| Formula | Space group | Functional | Electric field gradient (EFG) V_zz at rhodium nuclei [×10²¹ V/m²] | Rh quadrupolar asymmetry parameter η_Q | Electric field gradient (EFG) V_zz at tungsten nuclei [×10²¹ V/m²] | W quadrupolar asymmetry parameter η_Q | Electric field gradient (EFG) V_zz at gallium nuclei [×10²¹ V/m²] | Ga quadrupolar asymmetry parameter η_Q |
|---|---|---|---|---|---|---|---|---|
| Rh2WGa | P4/mmm | DFT (r2SCAN) | 2.90 | 0.00 | 6.41 | 0.00 | -2.20 | 0.00 |